Simulation summary

Within DFT (r2SCAN), orthorhombic Cu2GeSe3 (+2.25% uniaxial strain along [010], other dimensions held) is found to have a DOS within ~0.2 eV of EF of 0.127 states/eV per atom, an E_strain of 3.621 meV/atom and a σ (uniaxial, tension positive) of 2.523 GPa.

Within r²SCAN + spin-orbit coupling, MnMoN2 (P6_3/mmc, #194) is found to have a MCA constant of 0.19 MJ/m³ and a magnetocrystalline energy of 0.047 meV per magnetic atom.

Within DFT (r2SCAN), the Rb2GeH2(001) surface (P-1, #2) is found to have a surface energy per unit area of 0.1 J m-2.

VMo2Al (P4_2/mmc, #131) was studied in DFT (r2SCAN), where its small-sphere absorption in water over the 400–700 nm range equals 9.5 μm²/μm³ and its small-sphere absorption in water over the 700–1350 nm range equals 3.4 μm²/μm³.

Within DFT (r2SCAN), Eu2ZnVO2S2 (P3m1, #156) is found to have a mean Bader charge on europium atoms of 1.58 e, a mean Bader charge on zinc atoms of 1.03 e, a mean Bader charge on vanadium atoms of 1.26 e, a mean Bader charge on oxygen atoms of -1.40 e and a mean Bader charge on sulfur atoms of -1.32 e.

Within r²SCAN+rVV10, C6H10Br2Cl2CuN8 (P2_1/c, #14) is found to have a number of electrons in occupied 1s states per H atom of 0.6, an occupied H 1s band center relative to the valence band maximum of -6.56 eV, a number of electrons in occupied 4p states per Br atom of 5.6, an occupied Br 4p band center relative to the valence band maximum of -1.61 eV, a number of electrons in occupied 3p states per Cl atom of 5.1 and an occupied Cl 3p band center relative to the valence band maximum of -3.21 eV.

Within DFT (r2SCAN), MgZnPtO4 (Imma, #74) (at 300 K) is found to have a frequency below which phonons contribute 50% of κL of 67 cm⁻¹ and a frequency below which phonons contribute 90% of κL of 163 cm⁻¹.

A substitutional oxygen impurity at the bismuth site in Sr3BiN (Pm-3m, #221) was studied in r²SCAN+rVV10 with HSE06 band edges, where its number of singly occupied orbitals in the +1 charge state equals 0.00 and its number of singly occupied orbitals in the 0 charge state equals 1.

Sr3Ca3Zn4 (Amm2, #38) was studied in DFT (r2SCAN), where its ρλ product along the least favorable axis equals 20.9 ×10⁻¹⁶ Ω m².

Within r²SCAN+rVV10, La3BiTe3 (R-3, #148) is found to have an energy above hull (E_hull) of 106 meV/atom, a crystal binding energy relative to isolated atoms of 4.86 eV per atom, a density ρ of 6.54 g cm⁻³ and a heat of formation with spin-orbit effects included of -1.609 eV per atom.

Zr2Rh3Zn (P-3m1) was studied in DFT (r2SCAN), where its CIELAB lightness L* equals 71, its a* (CIELAB colour) equals 2, its yellowness (b*) equals -3 and its metric chroma C*ab equals 4.

Within PET-MAD-S 1.6 (machine-learned potential), Nb6Cr2Sn (Imm2, #44) is found to have an atomic volume of 17 Å^3/atom.

the AgMg(110)/Pd2Si(0001) (Fe2P structure) interface was studied in r²SCAN+rVV10, where its separation work equals 2.28 J m-2, its min(W_sep, 2γ_metal) equals 2.18 J m-2, its contact angle θ equals 0 ° and its interfacial distance equals 2.18 Å.

SrCuSbOSe2 (P2_1/m, #11) (at 300 K) was studied in DFT (r2SCAN), where its frequency below which phonons contribute 50% of κL equals 34 cm⁻¹ and its frequency below which phonons contribute 90% of κL equals 104 cm⁻¹.

Within HSE06 + spin-orbit coupling, the interface of InGaAs (In fraction 0.125) with AlP, (110) orientation, at the in-plane lattice constant of GaAs0.3125P0.6875 is found to have a ΔEc (AlP relative to In0.125Ga0.875As) of -0.305 eV, a ΔEv (In0.125Ga0.875As relative to AlP) of 1.35 eV, a calculated Eg(In0.125Ga0.875As) of 1.17 eV and a calculated Eg(AlP) of 2.21 eV.

Within hybrid DFT (HSE06), Sr3CoRuO6 (C2/c, #15) is found to have a max abs(m) in Co atomic spheres of 2.63 μ_B, a max abs(m) in Ru atomic spheres of 1.14 μ_B and a max abs(m) in O atomic spheres of 0.16 μ_B.